Computed values

| formula | symmetry | case | theory | remark | result | measured |
|---|---|---|---|---|---|---|
| MoVTa₄ | P4/mmm, No. 123 | - | r²SCAN | - | worst-axis ρ0λ 17.0 ×10⁻¹⁶ Ω m² | - |
| SnLa₂CaO | P4/mmm, No. 123 | - | r²SCAN+rVV10 | - | optical absorption per unit volume of a small spherical particle in water between 400 and 700 nm 18 μm²/μm³; optical absorption per unit volume of a small spherical particle in water between 700 and 1350 nm 11 μm²/μm³ | - |
| Nb₄N₅ | I4/m, No. 87 | - | r²SCAN | - | shear modulus of elasticity 172 GPa; elastic modulus 431 GPa | - |
| Rh₉Co₂Fe | P4/mmm, No. 123 | - | r²SCAN | - | relative change in magnetic moment per unit volumetric strain, (dM/M)/(dV/V) 0.79; bulk modulus (K) 248 GPa | - |
| Cu₄Fe₇Si₃ | Cmmm, No. 65 | - | r²SCAN | - | D_calc 7.60 g/cm^3; E_coh 4.58 eV atom⁻¹; electronic DOS g(EF) 0.35 per eV per atom | - |
| CsCl-type RhHo | - | - | r²SCAN | - | CIE L* 73; CIE b* 15; C* value in CIELAB color space 17 | - |
| Ru₂NbTa₃ | Cmmm, No. 65 | - | r²SCAN | - | unscreened Drude plasma energy 4.25 eV; minimum unscreened ħω_p over polarizations 3.77 eV; lowest volume plasmon energy Ep 15.52 eV; total solar absorptance of an opaque surface 38 %; fraction of daylight transmitted by a 10-nm-thick film 10 %; spectral width of the hyperbolic regime 0.00 eV | - |
| YScO3 | Pnma | - | r²SCAN+rVV10 | - | K0 183 GPa | - |
| Zr₃Ca₄BaRb₆O₁₄ | C2, No. 5 | - | r²SCAN+U ΔSCF, scaled to measurement | - | estimated energy of the first Ce³⁺ 4f–5d absorption band 1.97 eV | - |
| Ga₃LiAs₂Te₂ | P4̄m2, No. 115 | - | GGA-PBEsol | doubtful | static εr 12.8 | - |
| a-P₀.₈Ta₀.₂O₂.₅ on 4H-SiC | - | - | r²SCAN with hybrid band edges | a learned potential made the glass; this method failed a lab check: barrier for electrons | conduction band offset (CBO, the insulator minus the semiconductor) 3.028 eV | - |
| chalcopyrite AgGaS2 | I-42d | Mg on Ga's site, in the growth that favours it most | r²SCAN with HSE06 band edges | further charges may be stable | formation energy in the +1 charge state with the Fermi level at the valence band maximum 1.75 eV; formation energy in the 0 charge state with the Fermi level at the valence band maximum 0.89 eV; formation energy in the -1 charge state with the Fermi level at the valence band maximum 1.32 eV | - |
| SnGa₄Ba₄Se₁₂ | P4̄2₁c, No. 114 | - | r²SCAN+rVV10 shifted to the HSE06 gap | - | calculated absorption threshold measured from the band-gap energy 0.04 eV; lowest photon energy with direct absorption coefficient α_dir ≥ 10 μm⁻¹ 3.04 eV; coefficient of direct absorption for 589 nm light 0.00 per μm; limiting efficiency of a 0.5-micrometre-thick solar cell based on the direct absorption spectrum 12.4 % | - |
| V2Mn4Al3 | I4/mmm | - | r²SCAN | - | formation energy -0.27 eV atom⁻¹ | - |
| Na2In2SiS6 | Cc | - | r²SCAN | - | E_above_hull 0.0 meV/atom; E_coh 3.70 eV atom⁻¹; D_calc 2.96 g/cm^3 | density 3.065 g/cm³ (monoclinic, single crystal, X-ray density) |
| K₂S₂O₇ | C2/c, No. 15 | - | r²SCAN | - | average Bader volume per K atom 19.3 Å³; average Bader volume per S atom 3.8 Å³; average Bader volume per O atom 16.7 Å³ | - |
| NbInO₄ | C2/m, No. 12 | N at the O position, Wyckoff position 4i (0.25, 0, 0.65), at the chemical potential limit that most favours the defect | r²SCAN with HSE06 band edges | - | formation energy in the 0 charge state with the Fermi level at the valence band maximum 3.18 eV; formation energy in the -1 charge state with the Fermi level at the valence band maximum 4.83 eV | - |
| Rb2Hg2SnBr8 | C2/m | - | r²SCAN+rVV10 | - | mean Bader effective charge QB of Rb 0.86 e; mean Bader effective charge QB of Hg 0.70 e; mean Bader effective charge QB of Sn 1.16 e; mean Bader effective charge QB of Br -0.53 e | - |
| PtTe2 on Bi2Te3 | - | - | r²SCAN+rVV10 | unreliable, as it has next to no gap | Eb 14.7 meV Å⁻²; interlayer distance d 3.62 Å; interface dipole Δ -0.0552 eV | - |
| Ni₄LaP₂ | P4₂/mnm, No. 136 | - | r²SCAN | - | NN Ni–P separation 2.31 Å; NN La–P separation 2.88 Å | - |
| cubic AlLaO₃(110) slab | Pm3̄m, No. 221 | top layer a half layer of O, then LaAlO | r²SCAN | - | energy of occupied surface states above the valence band maximum 0.19 eV; average surface stress (fxx + fyy)/2 (positive in tension) 0.9 N/m | - |
| AgCu₂Mg₃Y₃ | P6̄2m, No. 189 | - | r²SCAN | - | n(Y 4d) per atom summed over filled states 2.3; barycentre of the filled part of the Y 4d band referenced to the Fermi energy -1.57 eV; n(Cu 3d) per atom summed over filled states 9.7; barycentre of the filled part of the Cu 3d band referenced to the Fermi energy -3.12 eV; n(Ag 4d) per atom summed over filled states 9.8; barycentre of the filled part of the Ag 4d band referenced to the Fermi energy -5.52 eV | - |
| HgTeCl | C2/m, No. 12 | - | r²SCAN+rVV10 shifted to the HSE06 gap | - | long-wavelength limit of the optical refractive index n∞ 2.71; high-frequency dielectric constant 7.35; n(589 nm) 3.07; Δn(λ → ∞) 0.718; birefringence at a wavelength of 589 nm 1.026; lowest photon energy with direct absorption coefficient α_dir ≥ 1 μm⁻¹ 1.56 eV | - |
| Mn2Fe4Al3In3 | I4/mmm | - | GGA-PBEsol | doubtful: two programs disagree under PBEsol | magnetic moment 0.98 Bohr magnetons per atom | - |
| ZnSrOTe | P6₃mc, No. 186 | - | r²SCAN | - | energy separation ΔE to the next valence band 0.00 eV | - |
| Al₃Mo₂V₄ | C2/m, No. 12 | - | r²SCAN | - | single-crystal elastic constant C44 94.6 GPa; single-crystal elastic constant C55 42.6 GPa; single-crystal elastic constant C66 110 GPa; single-crystal elastic constant C15 -9.8 GPa; single-crystal elastic constant C25 8.5 GPa; single-crystal elastic constant C35 4.7 GPa | - |
| NbS2Br2 | P-1 | holes | r²SCAN + SOC | - | S at carrier concentration 1e+18 cm⁻³ and T = 900 K 755 μV K⁻¹; S at carrier concentration 1e+19 cm⁻³ and T = 900 K 558 μV K⁻¹; S at carrier concentration 1e+20 cm⁻³ and T = 900 K 359 μV K⁻¹; S at carrier concentration 1e+21 cm⁻³ and T = 900 K 155 μV K⁻¹ | - |
| stannite ZnCu₂GeS₄ | I4̄2m, No. 121 | - | HSE | - | strong-absorption onset (α = 10 μm⁻¹) 2.541 eV; R at 589 nm 24.67 %; n(589 nm) 2.962; extinction coefficient k at 589 nm 0.176; n(193 nm) 2.618; extinction coefficient k at 193 nm 1.436 | ZnCu2GeS4 (phase not stated): refractive index 2.65 (at 886 nm, at photon energy 1.4 eV) |
| InTlCs₂Cl₆ | Fm3̄m, No. 225 | - | r²SCAN+rVV10 | - | average Bader volume per Cs atom 41.9 Å³; average Bader volume per Tl atom 27.9 Å³; average Bader volume per In atom 13.4 Å³; average Bader volume per Cl atom 34.0 Å³ | - |
| CuAlTe2 | R3m | +1.5% uniaxial strain along [1-100] | PET-OMAD-S (machine-learned potential) | - | E_strained − E_unstrained 1.088 meV/atom; σ (uniaxial, tension positive) 0.852 GPa | - |
| CdGe₂O₅(100) slab | P1̄, No. 2 | film thickness 9.7 Å | r²SCAN+D3(BJ)-ATM | - | surface IP 7.11 eV | - |
| Cu₂NiMg | P4/mmm, No. 123 | - | r²SCAN | - | V/N 12.3 A^3/atom | - |